Formula, Symmetry, Method, "Calculated direct gap E_g,dir with spin-orbit coupling included [eV]"
LiAg2Bi3Se6, #12, r2SCAN+rVV10, 0.78